Q: What does r2SCAN give for Co15Ni3Pb (P-3) (remark: the magnetic order is undecided)?
A: The total magnetic moment per formula unit is 29.41 μB.

Task: estimate the r2SCAN result for MgPd4Ag (Cmmm).
Answer: magnetic moment 0.00 μB/formula unit